According to r2SCAN meta-GGA, CaNb$_{2}$O$_{6}$ (calcium metaniobate) (space group C2/m) (at T = 600 K) has a frequency at 50% cumulative lattice thermal conductivity for 100 nm grains of 96 1/cm and a frequency at 90% cumulative lattice thermal conductivity for 100 nm grains of 556 1/cm.

According to r2SCAN with spin–orbit coupling, electrons in CsI (cesium iodide) (space group Fm$\bar{3}$m) has a maximum S²σ/τ at room temperature for abs(S) ≥ 100 μV/K of 2.5 ×10¹⁰ W/(m K² s) and a maximum S²σ/τ at 600 K for abs(S) ≥ 100 μV/K of 31 ×10¹⁰ W/(m K² s).

At the r2SCAN+rVV10 level, MnIn$_{2}$Se$_{2}$S$_{2}$ (space group C2) (remark: without LO-TO splitting) shows a highest optical phonon frequency at Γ of 311 1/cm.

At the r2SCAN meta-GGA level, a (100)-oriented K$_{2}$MoO$_{3}$S surface (space group C2/m) (outermost layer K, subsurface O, from the bulk band edges) shows a surface ionization potential (IP) of 4.24 eV.

According to r2SCAN+rVV10, monoclinic Cs2US3 (space group No. 12) has a m$_{h}$* (∥ a) of 1.8 m_e.

According to HSE06 with spin–orbit coupling, the InAs$_{0.875}$Sb$_{0.125}$/Al$_{0.625}$Ga$_{0.375}$Sb heterojunction, pseudomorphic on GaSb(001) has a barrier height for electrons going from InAs$_{0.875}$Sb$_{0.125}$ to Al$_{0.625}$Ga$_{0.375}$Sb of 1.373 eV, a barrier height for holes going from InAs$_{0.875}$Sb$_{0.125}$ to Al$_{0.625}$Ga$_{0.375}$Sb of -0.207 eV, a theoretical bandgap of InAs$_{0.875}$Sb$_{0.125}$ of 0.135 eV and a theoretical bandgap of Al$_{0.625}$Ga$_{0.375}$Sb of 1.302 eV.

According to r2SCAN meta-GGA, Tl$_{3}$ScF$_{6}$ (space group Fm$\bar{3}$m) has a n(Tl 6s) per atom summed over filled states of 1.8, an occupied Tl 6s band centre relative to the VBM of -3.23 eV, a n(Tl 6p) per atom summed over filled states of 0.4, an occupied Tl 6p band centre relative to the VBM of -3.82 eV, a n(Sc 3d) per atom summed over filled states of 1.1 and an occupied Sc 3d band centre relative to the VBM of -3.98 eV.

According to r2SCAN with spin–orbit coupling, PtS (platinum(II) sulfide) (space group P4$_{2}$/mmc) (remark: The undoped crystal's own electrons and holes change the coefficient by 10 μV/K or more up to 10¹⁸ per cm³ at 600 K and up to 10¹⁹ at 900 K, and the second set's often at heavier doping and lower temperature too. Those values, of which some even have their sign reversed, hang on the gap, and on giving electrons and holes the same relaxation time. r2SCAN usually makes a gap too narrow. HSE06 gives these bands a gap of 1.48 eV) has an undoped Seebeck coefficient α at 600 K (scattering rate ∝ DOS) of 47 μV/K and an undoped Seebeck coefficient α at 900 K (scattering rate ∝ DOS) of -130 μV/K.

At the r2SCAN with HSE06 band edges level, a Ca vacancy in Ca$_{2}$ZrO$_{4}$ (space group Pbam) (optimal growth conditions for forming the defect) (remark: further charges may be stable) shows a formation energy with the Fermi level at midgap of 0.60 eV.

According to PET-OMAD-S (machine-learned potential), K$_{2}$SCl$_{6}$ (space group Fm$\bar{3}$m) has a shear modulus (VRH average) of 10.19 GPa, a Young's modulus (Voigt–Reuss–Hill average) of 25.16 GPa, a C11 of 25.90 GPa, a C12 of 10.71 GPa, a C44 of 12.41 GPa and a Poisson's ratio (Voigt–Reuss–Hill average) of 0.234.

At the r2SCAN+U level, monoclinic NiSbBO5 (space group No. 15) shows a minimum boron–oxygen bond distance d$_{min}$ of 1.48 Å, a minimum nickel–oxygen bond distance d$_{min}$ of 1.96 Å and a minimum antimony–oxygen bond distance d$_{min}$ of 1.96 Å.

According to r2SCAN+rVV10, C$_{25}$H$_{31}$O$_{2}$Rh (space group P1) has a n(O 2p) per atom summed over filled states of 4.6 and an occupied O 2p band centre relative to the VBM of -4.75 eV.

According to r2SCAN meta-GGA, Sr$_{2}$BiScO$_{6}$ (space group P2$_{1}$/c) (at T = 600 K) has an a-axis lattice thermal conductivity of a single 100 nm grain of 1.7 W/(m K), a phonon thermal conductivity in the b direction inside one 100 nm grain of 1.6 W/(m K) and a κ$_{L}$ ∥ c (within one 100 nm grain) of 1.8 W/(m K).

According to r2SCAN meta-GGA, Ag$_{2}$Zn$_{7}$Al$_{2}$ (space group C2/m) has an unscreened intraband plasma energy of 6.23 eV, a smallest principal value of unscreened ħω_p of 5.57 eV, a lowest plasmon frequency of 12.33 eV, a −ε$_{1}$/ε$_{2}$ at 633 nm of 0.66, a fraction of incident sunlight absorbed by an opaque specimen of 24 % and a daylight transmittance of a 10 nm film of 11 %.

According to MACE-MPA-0 (machine-learned potential), CsNbO3 (space group P4mm) has a lowest zone-centre optic mode frequency (negative when imaginary) of 74.66 1/cm.

According to DFT (PBEsol), B2 lead selenide (at a pressure of 2 GPa) has a theoretical band-gap energy of 0.00 eV. In the lab, PbSe (Fm-3m) at ambient pressure shows a band gap of 0.28 eV (300 K).

According to r2SCAN+rVV10, ZrSeS (space group P2$_{1}$/m) has a minimum zirconium–sulfur bond distance d$_{min}$ of 2.56 Å and a minimum zirconium–selenium bond distance d$_{min}$ of 2.68 Å.

At the r2SCAN meta-GGA level, AgVO3 (space group R-3) shows a theoretical band-gap energy of 1.66 eV.

According to r2SCAN meta-GGA, Ru3Rh (space group P63/mmc) has a heat of formation of 0.04 eV per atom.

At the r2SCAN meta-GGA level, Pt2Zn11 (space group I-43m) shows an average partial charge on platinum by Bader partitioning of -1.22 e and an average partial charge on zinc by Bader partitioning of 0.22 e.

According to HSE06 hybrid DFT, CoSb(PO4)2 (space group P-1) has a theoretical band-gap energy of 3.05 eV.

At the r2SCAN meta-GGA level, Pd$_{3}$AuSb$_{8}$ (space group R$\bar{3}$) shows an average partial charge on palladium by Bader partitioning of -0.53 e, an average partial charge on gold by Bader partitioning of -0.70 e and an average partial charge on antimony by Bader partitioning of 0.29 e.

According to r2SCAN+U, RbCeScCl$_{6}$ (space group C2/c) has an average electron effective mass of 33.00 m_e.

According to r2SCAN meta-GGA, rutile germanium dioxide has a heat capacity per unit mass at room temperature of 0.489 J/(g K).